Calculated properties

At the GGA-PBEsol level, Li5NCl2 [R-3m, No. 166] shows a conventional cell volume (hexagonal axes, 24 atoms) of 319.4 Å³.